First-principles data

rSCAN gives AlMgCa (space group P-62m) (remark: doubtful) a density of states within about 0.2 eV of the Fermi level of 0.513 states/eV per atom.